Computed values

* Rb2KGaAs2 (Ibam): r²SCAN+rVV10 mean Bader basin volume (Rb) 32.5 Å³, mean Bader basin volume (K) 22.1 Å³, mean Bader basin volume (Ga) 17.0 Å³, mean Bader basin volume (As) 44.3 Å³
* Si2O3Cl2 (R-3): r²SCAN+rVV10 mean Bader basin volume (Si) 3.0 Å³, mean Bader basin volume (O) 17.8 Å³, mean Bader basin volume (Cl) 36.0 Å³